[r²SCAN] Ti2Mo2CN (I-4m2): unit cell volume = 151.7 Å³, number of atoms in the cell = 12, volume per atom = 12.64 Å³
[HSE06+D3] cubic HgF2: unit cell volume = 168.8 Å³, number of formula units Z = 4
[r²SCAN] Sc4Ir3 (R-3m, rhombohedral): unit cell volume (hexagonal axes) = 390.3 Å³, number of formula units Z = 3
[r2SCAN+rVV10] Li2ZrN2 (P-3m1): unit cell volume (5 atoms) = 50.20 Å³
[MACE-MPA-0 (machine-learned potential)] MgSnBi2 (Pmmn, orthorhombic): unit cell volume (8 atoms) = 235.7 Å³
[MEAM (force field)] CoAl3 (Pm-3m, cubic): unit cell volume (4 atoms) = 55.24 Å³
[LDA] PtCd8 (I4/mmm): unit cell volume = 333.4 Å³, number of formula units Z = 2
[PBE] CoBeP (Pnma, orthorhombic): unit cell volume (Z = 4) = 128.4 Å³
[PET-MAD-S 1.6 (machine-learned potential)] Zr2VC3 (Immm, orthorhombic): unit cell volume = 140.7 Å³, number of atoms in the cell = 12
[r²SCAN] Rb2CaSnO4 (P2/m, monoclinic): unit cell volume = 127.7 Å³, number of atoms in the cell = 8
[optB86b-vdW] 1T-ZrSe2 (P-3m1, trigonal): unit cell volume = 75.42 Å³, number of atoms in the cell = 3
[r²SCAN] GdNi4Au (F-43m, cubic): unit cell volume (24 atoms) = 336.0 Å³
[PBEsol] CdS (P6_3mc, hexagonal): unit cell volume (8 atoms) = 197.6 Å³
[r²SCAN] Li3SbO4 (Cmcm, orthorhombic): unit cell volume (32 atoms) = 298.2 Å³
[LDA] WMoSiGe3 (Amm2, orthorhombic): unit cell volume = 170.6 Å³, number of atoms in the cell = 12
[PET-MAD-S 1.6 (machine-learned potential)] Ta3NbC4 (Pm-3m, cubic): unit cell volume = 89.12 Å³, number of formula units Z = 1, volume per atom = 11.14 Å³
[r²SCAN] BaPbSnO4 (Cmc2_1, orthorhombic): unit cell volume (28 atoms) = 452.5 Å³
[PET-OMat-S (machine-learned potential)] zincblende InAs: unit cell volume = 237.5 Å³, number of atoms in the cell = 8
[r2SCAN+U] Ni2(AsO4)F (Pnnm): unit cell volume (Z = 4) = 409.3 Å³
[WC] rhombohedral perovskite KNbO3: unit cell volume (hexagonal axes, Z = 3) = 192.3 Å³, volume per atom = 12.82 Å³
[r2SCAN+D4] AgCd2AlS4 (I-42m): unit cell volume = 367.8 Å³, number of atoms in the cell = 16, volume per atom = 22.99 Å³
[PBEsol] Cs4PtNiH4 (P4/mmm, tetragonal): unit cell volume = 243.8 Å³, number of atoms in the cell = 10
[PBE] LaMn2Ir2As12 (C2/m): unit cell volume (Z = 2) = 621.6 Å³
[r²SCAN] GdTi6Sn4 (R-3m, rhombohedral): unit cell volume (hexagonal axes, Z = 3) = 671.2 Å³, volume per atom = 20.34 Å³
[PBEsol] Au2Pb3 (P6_3/mmc, hexagonal): unit cell volume = 263.3 Å³, number of atoms in the cell = 10, volume per atom = 26.33 Å³
[LDA] SrYSn4 (I-4m2, tetragonal): unit cell volume = 342.1 Å³, number of atoms in the cell = 12, volume per atom = 28.51 Å³
[r²SCAN] PtAg3 (I4/mmm): unit cell volume = 133.1 Å³, number of atoms in the cell = 8, volume per atom = 16.64 Å³
[PBEsol] Ta2Nb2SiC2 (R3m): unit cell volume (hexagonal axes) = 289.6 Å³, number of formula units Z = 3
[AM05] CaAu2AgZn2 (P-3m1, trigonal): unit cell volume (6 atoms) = 111.0 Å³, volume per atom = 18.50 Å³
[PET-MAD-S 1.6 (machine-learned potential)] stishovite (SiO2) (P42/mnm): unit cell volume (6 atoms) = 46.75 Å³
[SOGGA11] CsIrSe2 (P6_3/mmc, hexagonal): unit cell volume = 207.4 Å³, number of formula units Z = 2
[r²SCAN] NiPtAg2O4 (P2/m, monoclinic): unit cell volume (Z = 1) = 102.5 Å³